Simulation summary

C18H20MnN4O6S2 (P-1); r2SCAN+rVV10; nearest neighbours (Mn–O): 2.10 Å
Y4CuZn2Al (R-3m); r²SCAN; nearest neighbours (Y–Cu): 2.97 Å; nearest neighbours (Y–Zn): 3.02 Å; nearest neighbours (Y–Al): 3.11 Å
Ni2Ir (I4/mmm); r²SCAN; nearest neighbours (Ni–Ni): 2.50 Å; nearest neighbours (Ni–Ir): 2.58 Å
In2AlF5 (Cmcm); r2SCAN+rVV10; nearest neighbours (Al–F): 1.79 Å; nearest neighbours (In–F): 2.58 Å
ScZrCS (P-3m1); r²SCAN; nearest neighbours (Sc–C): 2.32 Å; nearest neighbours (Zr–C): 2.33 Å; nearest neighbours (Zr–S): 2.67 Å
Li2IrO4 (C2/m); r²SCAN; nearest neighbours (Ir–O): 1.84 Å; nearest neighbours (Li–O): 1.89 Å
Mg4Pd7Si6 (Im-3m); r²SCAN; nearest neighbours (Pd–Si): 2.48 Å; nearest neighbours (Mg–Pd): 2.85 Å
Pb9TiO11 (P4); r2SCAN+rVV10; nearest neighbours (Ti–O): 1.74 Å; nearest neighbours (Pb–O): 2.29 Å
MgMn(SeO4)2 (I-4m2); r2SCAN+U; nearest neighbours (Se–O): 1.65 Å; nearest neighbours (Mg–O): 2.19 Å; nearest neighbours (Mn–O): 2.21 Å
Sr4Fe4O11 (Cmmm); r2SCAN+U; nearest neighbours (Fe–O): 1.86 Å; nearest neighbours (Sr–O): 2.52 Å
Rb2K4Au2O (I4/mmm); r²SCAN; nearest neighbours (K–O): 2.53 Å; nearest neighbours (Rb–O): 2.68 Å; nearest neighbours (Rb–Au): 3.82 Å
CaAu (Cmcm); r²SCAN; nearest neighbours (Au–Au): 2.90 Å; nearest neighbours (Ca–Au): 3.09 Å
Ta4In (C2/m); r²SCAN; nearest neighbours (Ta–Ta): 2.74 Å; nearest neighbours (In–In): 2.89 Å
BaPdGa2Ge (I4mm); r²SCAN; nearest neighbours (Pd–Ga): 2.55 Å; nearest neighbours (Pd–Ge): 2.65 Å; nearest neighbours (Ba–Ge): 3.35 Å
C9H9N3O5 (P21); r2SCAN+rVV10; nearest neighbours (H–N): 1.02 Å; nearest neighbours (C–H): 1.08 Å; nearest neighbours (O–N): 1.22 Å; nearest neighbours (C–O): 1.23 Å; nearest neighbours (C–C): 1.38 Å
Ti5Rh6In (P2/m); r²SCAN; nearest neighbours (Ti–Rh): 2.61 Å; nearest neighbours (Rh–In): 2.73 Å
SrAg2Al3 (P6/mmm); r²SCAN; nearest neighbours (Ag–Al): 2.74 Å; nearest neighbours (Sr–Ag): 3.25 Å
Sc4Co2In5 (P2/m); r²SCAN; nearest neighbours (Co–Co): 2.43 Å; nearest neighbours (Sc–Co): 2.63 Å; nearest neighbours (Co–In): 2.82 Å; nearest neighbours (In–In): 2.99 Å
SrCuW2O8 (P-1); r2SCAN+U; nearest neighbours (W–O): 1.75 Å; nearest neighbours (Cu–O): 1.90 Å; nearest neighbours (Sr–O): 2.44 Å
RbK3(NO3)4 (R32); r²SCAN; nearest neighbours (N–O): 1.25 Å; nearest neighbours (K–O): 2.70 Å; nearest neighbours (Rb–O): 2.88 Å
Mg16CoAl12 (Cm); r²SCAN; nearest neighbours (Co–Al): 2.49 Å; nearest neighbours (Al–Al): 2.63 Å; nearest neighbours (Mg–Co): 2.74 Å; nearest neighbours (Mg–Al): 2.80 Å
BaScBi3 (Pbcm); r2SCAN+rVV10; nearest neighbours (Sc–Bi): 3.01 Å; nearest neighbours (Bi–Bi): 3.14 Å; nearest neighbours (Ba–Bi): 3.50 Å
Cu2AuSi (Pnma); r²SCAN; nearest neighbours (Cu–Si): 2.38 Å; nearest neighbours (Au–Si): 2.46 Å
(H3O)NO3·2H2O (P212121); r2SCAN+rVV10; nearest neighbours (H–O): 0.98 Å; nearest neighbours (N–O): 1.25 Å